DFT results

BiGeTe3 (R-3) by HSE06 -> net magnetic moment 0.00 μB per formula unit
calcite-type ScBO3 by HSEsol -> total magnetic moment 0.00 μB per formula unit
Co2FeNi3 (P4/mmm) by r2SCAN (remark: another spin order may be lower) -> magnetic moment 8.64 μB per formula unit
HfSc (P4/nmm) by r2SCAN+D4 (remark: the magnetic order is undecided) -> total spin moment 0.00 μB/formula unit
Ba2PtNiSb2 (P-6m2) by HSE06 -> magnetic moment per formula unit 0.33 μB
MnCr3Zn2O8 (C2/m) by r2SCAN (remark: another spin order may be lower) -> magnetic moment 0.99 μB/formula unit
NbIn2O5 (Cmm2) by r2SCAN -> net magnetic moment 0.00 μB/formula unit
UCuAs2 (P4/nmm) by r2SCAN (remark: other calculations of this phase find no net moment) -> net magnetisation per formula unit 2.44 μB
Sc6Pd5 (Immm) by r2SCAN -> total magnetic moment 0.00 μB per formula unit
Th2C2Sb (C2/c) by r2SCAN -> total magnetic moment 0.00 μB per formula unit
KAg4I5 (P3m1) by HSEsol -> magnetic moment 0.00 μB/formula unit
CdGdKTe3 (Cmcm) by r2SCAN+rVV10 -> magnetic moment 0.00 μB/formula unit
PrRu4P12 (Im-3) by HSEsol (remark: 4f moments left out) -> magnetic moment per formula unit 0.00 μB
ramsdellite MnO2 (Pnma) by r2SCAN+U -> total magnetic moment 0.00 μB per formula unit
AlAgI4 (I-42m) by HSE06+D3 -> magnetic moment per formula unit 0.00 μB
AlNi5Co (I4mm) by PBEsol (remark: another spin order may be lower) -> total spin moment 3.71 μB/formula unit
CoMg2Se3 (P-3m1) by r2SCAN+rVV10 (remark: the magnetic order is undecided) -> magnetic moment per formula unit 0.00 μB
MnCo3Fe4 (Cmmm) by PBE (remark: another spin order may be lower) -> magnetic moment 17.51 μB/formula unit
Co2RhPt (R-3m) by PBE (remark: another spin order may be lower) -> net magnetic moment 4.56 μB/formula unit
In7Bi2Se12 (R-3m) by r2SCAN+rVV10 -> total spin moment per formula unit 0.00 μB
Ti3BaO6 (P4/mmm) by PBE (remark: another spin order may be lower) -> net moment per formula unit 1.80 μB
Co3Ir (Cmmm) by RPBE -> magnetic moment 5.52 μB/formula unit
MgGe3Te4 (Pm-3m) by r2SCAN+rVV10 -> net magnetic moment 0.00 μB/formula unit
Ca2TeSe (P-6m2) by r2SCAN+rVV10 -> magnetic moment 0.00 μB per formula unit
RbCo2Ta3O10 (P4/mmm) by r2SCAN (remark: another spin order may be lower) -> magnetic moment 6.00 μB per formula unit
Rh2Ni3La (Cmmm) by r2SCAN (remark: the magnetic order is undecided) -> total magnetic moment per formula unit 0.00 μB
PtThF6 (I41/a) by r2SCAN+rVV10 -> magnetic moment per formula unit 0.00 μB
TaTi5C3 (C2/m) by r2SCAN -> total magnetic moment per formula unit 0.00 μB
CuCoLa2O6 (R-3) by PBEsol -> magnetic moment 2.00 μB per formula unit
InNiCoZr (F-43m) by r2SCAN+rVV10 -> magnetic moment per formula unit 1.98 μB
VZnAgO4 (I-4) by r2SCAN -> magnetic moment 0.00 μB per formula unit
CuPt3Mn (Cmcm) by r2SCAN+rVV10 (remark: not the ground state) -> magnetic moment per formula unit 4.49 μB